Tl₂CsSbBr₆ (R3) by HSE06 hybrid DFT -> calculated E_gap 3.49 eV
Fe2C (Pnnm) by r2SCAN meta-GGA -> electric field gradient Vzz at Fe -2.97 ×10²¹ V/m², ηQ(Fe) 0.28, electric field gradient Vzz at C -0.35 ×10²¹ V/m², ηQ(C) 0.81
BiY₄Sb₂As (P2/m) by r2SCAN+rVV10 -> B0 68 GPa
Ta₂O₅(110) (B-type pentoxide type)/Ta(110) interface by r2SCAN+rVV10 -> interface spacing 1.23 angstrom
NaCo(SO₄)F·2H₂O (P2₁/m) by HSE06 hybrid DFT -> electronic dielectric constant 2.35, optical refractive index 1.53, Δn 0.040, sub-gap reflectivity R 0.044, electronic polarisability 10.1 Å³ per formula unit
CuRh₄Ca₂As₃ (P4̄m2) by r2SCAN meta-GGA -> shortest Rh–As bond length 2.36 angstrom, shortest Rh–Cu bond length 2.45 angstrom, shortest Ca–Rh bond length 3.14 angstrom
Cd₂SrCl₆ (C2/m) by DFT-LDA (remark: doubtful) -> hole effective mass mh* harmonically averaged over directions 2.622 m_0
Ga₆Ca₅O₁₄ (Cmc2₁), oxygen self-interstitial (Oᵢ), in the growth that favours it most by r2SCAN with HSE06 band edges -> E_form at the VBM (q = +2) 0.18 eV, E_form at the VBM (q = +1) 0.75 eV, E_form at the VBM (q = 0) 2.10 eV, E_form at the VBM (q = -1) 4.55 eV, E_form at the VBM (q = -2) 7.00 eV
Ti₄N₃S (P6₃/mmc) by r2SCAN meta-GGA -> plasma energy ħω_p 3.68 eV, root-mean-square Fermi velocity 3.76 ×10⁵ m/s, interconnect figure of merit ρλ 14.6 ×10⁻¹⁶ Ω m², ωp,min 2.91 eV, ωp,max 4.00 eV, best-axis ρλ 12.5 ×10⁻¹⁶ Ω m²
InCoLa₂ (P4/mmm) by r2SCAN meta-GGA -> R at λ = 450 nm 58 %, R at λ = 550 nm 58 %, R at λ = 633 nm 57 %, R at λ = 650 nm 56 %
ScCu3Zn9 (C2/m) by r2SCAN meta-GGA -> PDOS(EF) of scandium 3d orbitals per eV per atom of Sc 1.63, PDOS(EF) of copper 3d orbitals per eV per atom of Cu 0.11, PDOS(EF) of zinc 3d orbitals per eV per atom of Zn 0.009
Ca2MgSn5 (Pbam) by r2SCAN meta-GGA -> bare intraband plasma frequency ħω_p 4.60 eV, minimum unscreened plasma energy over polarizations 4.40 eV, lowest plasmon energy 13.06 eV, −ε′/ε″ (633 nm) 1.4, solar absorptance of an opaque sample 20 %, luminous transmittance T_lum for a 10 nm thin film 21 %
C14H12CdN8S2 (P-1), (011) surface, ending in S (out of CS) over C (out of CH), N (out of HN), Cd, HN, CH, H, CS and H, from the bulk band edges by r2SCAN+rVV10 -> surface EA 4.54 eV
Mg₂La₃ (I4/mmm) by r2SCAN meta-GGA -> PDOS(EF) of lanthanum 5d orbitals per eV per atom of La 1.16, PDOS(EF) of lanthanum 4f orbitals per eV per atom of La 0.12
BaB₂F₈ (C2/m), sodium dopant on a barium site (NaBa) by r2SCAN with HSE06 band edges (remark: further charges may be stable) -> emission linewidth at room temperature for electron capture by the 0 charge state 1.17 eV
CuAg₃S₂ (I4₁/a), n-type carriers by r2SCAN + SOC -> Seebeck coefficient (1e+18 cm⁻³ doping, 900 K) -645 μV/K, Seebeck coefficient (1e+19 cm⁻³ doping, 900 K) -450 μV/K, Seebeck coefficient (1e+20 cm⁻³ doping, 900 K) -258 μV/K, Seebeck coefficient (1e+21 cm⁻³ doping, 900 K) -91 μV/K
WS₂(0001) [P6₃/mmc] on KMgF₃(100) [Pm3̄m] by r2SCAN+rVV10 with HSE06 band edges -> valence band offset (WS₂ relative to KMgF₃) 3.63 eV, conduction band offset (WS₂ relative to KMgF₃) -4.66 eV
AuICl₆ (P1̄) by r2SCAN+rVV10 -> E_above_hull 44 meV/atom, atomisation energy per atom 2.00 eV/atom, ρ 4.03 g cm⁻³, SOC-corrected formation energy -0.371 eV/atom
Hg₃AsS₄Cl (P6₃mc) by r2SCAN+rVV10 -> ρ 6.43 g cm⁻³, E_hull (compound itself excluded from the hull) 8 meV/atom, atomisation energy per atom 2.44 eV/atom
ZrCu₄S₄ (I4̄2m) by r2SCAN meta-GGA -> E_above_hull 59 meV/atom, atomisation energy per atom 4.38 eV/atom, ρ 4.76 g cm⁻³
Al₃Ga₃P₂Sb₄ (P3m1), -1.5% uniaxial strain along [11-20] by r2SCAN meta-GGA -> mean atomic volume 25.9 Å3/atom
Si2Te3 (P-31m), +2.25% shear strain between [1-100] and [11-20] by r2SCAN+rVV10 -> mean nearest-neighbour distance 2.532 angstrom, minimum first-shell coordination distance d_min of Si 2.286 angstrom, maximum first-shell bond length around silicon 2.866 angstrom
V₄CoNiO₁₂ (P1) by HSE06 hybrid DFT -> calculated min. direct gap 3.26 eV
ZnPd₉Nb₂ (P4/mmm), neutral oxygen interstitial (Oᵢ), 24-atom cell, from the pure elements by DFT (PBEsol) -> formation energy E_f -0.29 eV
Sc₂GeSe₄ (Fd3̄m) by r2SCAN meta-GGA -> min. optical phonon freq. at Γ (imag. as negative) 71.64 cm^-1
Ca4C3S (P1) by r2SCAN meta-GGA -> solar absorptance of an opaque sample 74 %, luminous transmittance T_lum for a 10 nm thin film 57 %, spectral extent of optical hyperbolicity 0.00 eV, average imaginary part of the interband relative permittivity (800–2500 nm) 5.6
Sc₂Ag₂Sr₃O₅S₂ (I4/mmm), hole carriers by HSE06 + SOC -> Seebeck coefficient (1e+18 cm⁻³ doping, 900 K) 710 μV/K, Seebeck coefficient (1e+19 cm⁻³ doping, 900 K) 512 μV/K, Seebeck coefficient (1e+20 cm⁻³ doping, 900 K) 314 μV/K, Seebeck coefficient (1e+21 cm⁻³ doping, 900 K) 119 μV/K
SnGeS₂Se₂ (Cm), two-dimensional structure, 1 layer by SevenNet-0+D3(BJ) (machine-learned potential) -> cleavage energy 0.28 J m-2
Sr₃SiO₅ (P4/ncc) by r2SCAN meta-GGA -> low-frequency dielectric constant 13.0
Y₅RbSe₈ (C2/m) by HSE06 hybrid DFT -> calculated min. direct gap 2.59 eV, calculated Eg (with SOC) 2.35 eV, calculated minimum direct band gap with spin-orbit coupling 2.51 eV
PuB₃F₁₂ (P6₃/m) by r2SCAN shifted to the HSE06 gap -> RI at 589 nm (polarization ⊥ c) 1.39, RI at 589 nm (along c) 1.40
HfO₂(011) [Pbca] on Lu₂WO₆(100) [P2/c] by r2SCAN+rVV10 with HSE06 band edges -> valence band offset (HfO₂ relative to Lu₂WO₆) 0.47 eV, conduction band offset (HfO₂ relative to Lu₂WO₆) 1.73 eV